First-principles data

When Cs2InBi (space group I-4) (NM calculation) is calculated with DFT (r2SCAN), the volume is 52 Å³/atom.